DFT results

Crystal & Symmetry & Functional & Remark & Result \\
\hline
Co8NiSi4B2 & I-42m & r2SCAN+SOC & - & magnetocrystalline anisotropy constant 0.30 MJ/m³; magnetic hardness parameter κ 1.16; BH_max limit 55 kJ/m³; magnetization due to electron spin 0.53 T \\
tetragonal SrNb$_4$O$_6$(001)/rhombohedral PdCoO$_2$(01-12) & - & r2SCAN+rVV10 & - & ideal work of separation 1.72 J/m^2; minimum atom–atom distance between film and substrate 2.49 Å; contact potential difference Φ(SrNb$_4$O$_6$) − Φ(PdCoO$_2$) -3.20 eV \\
monoclinic K$_2$MnBr$_6$ & P2$_1$/c, #14 & r2SCAN+U+rVV10 shifted to the HSE06 gap & - & n(589 nm) at 60° from c 1.32; n(589 nm) at 25° from the a axis 1.14; n (E ∥ b, λ = 589 nm) 1.20 \\
tetragonal MgZnS$_2$ & P-4m2, #115 & the Wannier-Mott model (on r2SCAN's masses and permittivity) & by the Wannier-Mott model & lowest singlet exciton binding energy based on G0W0 quasiparticle energies 0.1087 eV \\
tetragonal Sr$_2$Ir$_3$PdAs$_4$ & P-4m2, #115 & r²SCAN & - & imaginary part of the dielectric constant due to interband transitions at 0.5 eV 60; imaginary part of the dielectric constant due to interband transitions at 0.75 eV 53; imaginary part of the dielectric constant due to interband transitions at 1 eV 25; imaginary part of the dielectric constant due to interband transitions at 1.25 eV 28; imaginary part of the dielectric constant due to interband transitions at 1.5 eV 20; imaginary part of the dielectric constant due to interband transitions at 2 eV 8.7 \\
cubic Li(100)/cubic ZrMo$_2$(100) & - & r2SCAN+rVV10 & - & ideal work of separation 2.27 J/m^2; minimum atom–atom distance between film and substrate 2.70 Å; contact potential difference Φ(Li) − Φ(ZrMo$_2$) -0.845 eV \\
rhombohedral Cd$_3$Zn$_4$O$_7$ & R3m, #160 & PBEsol & - & frequency of the lowest Γ-point optical mode (negative values denote imaginary frequencies) 21.53 cm-1 \\
monoclinic Na$_5$SnP$_3$ & P2$_1$/c, #14 & r²SCAN & - & maximum phonon wavenumber 346 cm-1; highest LO phonon frequency at Γ 346 cm-1; average phonon frequency 167 cm-1; Debye temperature from the mean lattice vibrational frequency 320 K; largest gap in the vibrational density of states (VDOS) 9 cm-1; zero-point energy correction 31.0 meV/atom \\